orthorhombic La3Y3Si4 (Amm2) was studied in r²SCAN, where its ρλ figure of merit along the worst transport axis equals 38.6 ×10⁻¹⁶ Ω m² and its degree of transport spin polarisation equals 20 %. Within r²SCAN, rhombohedral La6Mg3N (R-3m) is found to have a ρλ figure of merit along the worst transport axis of 40.2 ×10⁻¹⁶ Ω m² and a degree of transport spin polarisation of 13 %.